monoclinic CaScAlSiO<sub>6</sub> in P2<sub>1</sub>/c by DFT-r2SCAN => highest phonon frequency 1044 cm-1, mean phonon frequency 449 cm-1, Debye temperature of the mean phonon frequency 861 K, widest phonon gap 95 cm-1, zero point energy 83.5 meV/atom, isochoric specific heat at 298 K 0.723 J/(g K)
cubic ScAuGe in F-43m by DFT-r2SCAN => vibrational free energy (50 K) 29 meV/atom, vibrational free energy (100 K) 25 meV/atom, vibrational free energy (200 K) 5 meV/atom, vibrational free energy (298 K) -26 meV/atom, vibrational free energy (600 K) -165 meV/atom, vibrational free energy (1000 K) -407 meV/atom
tetragonal HfCrIn<sub>5</sub> in P4/mmm by r2SCAN + spin-orbit coupling => orbital moments (spins along c, Cr) -0.033 μB
Ni2Pt3 in P4/m by DFT-r2SCAN => largest atomic moment 0.98 μB, magnetisation 0.49 T, size of the spin polarisation at Fermi level 60 %, lead of parallel spins over the best other order 33 meV per magnetic atom
Ruddlesden–Popper Nd<sub>2</sub>Ti<sub>2</sub>O<sub>5</sub>S<sub>2</sub>, Nd-on-Ti antisite (Nd<sub>Ti</sub>), in the growth environment that most promotes this defect by r2SCAN with HSE06 band edges => formation energy with Fermi level in mid gap 1.41 eV
orthorhombic Ag<sub>3</sub>P<sub>2</sub>O<sub>7</sub> in Imma by DFT-r2SCAN => calculated least direct gap 0.21 eV
orthorhombic CsBaTiF<sub>6</sub> in Imma by r2SCAN+U => magnetic moment 0.11 μB per atom
monoclinic Cs<sub>2</sub>K<sub>4</sub>Zn<sub>2</sub>O<sub>5</sub> in C2/m by DFT-r2SCAN => volume 21.0 Å³ per atom